r2SCAN+rVV10 gives monoclinic SbH2Cl6 in C2/c a mean electron mass of 22.00 electron masses.
PBEsol+D3 gives rhombohedral Ag3Cs3P2 in R-3m a mean electron mass of 0.40 electron masses.
hybrid DFT (HSE06) predicts that rhombohedral GaAl3S3Se3 in R3 (remark: doubtful) has a mean electron mass of 0.16 electron masses.
r2SCAN+rVV10 predicts that monoclinic InRb2CsCl4 in P2/m has a mean electron mass of 0.69 electron masses.
r2SCAN+rVV10 gives triclinic TcCu2KCl8 in P-1 a mean electron mass of 12.00 electron masses.
r2SCAN+rVV10 gives trigonal SnInScI6 in P312 a mean electron mass of 3.90 electron masses.
r2SCAN+rVV10 predicts that orthorhombic ThLiRbTe3 in Cmcm has a mean electron mass of 0.75 electron masses.
PBEsol+D3(BJ) predicts that triclinic AlPOTeSe2 in P1 (remark: doubtful) has a mean electron mass of 0.81 electron masses.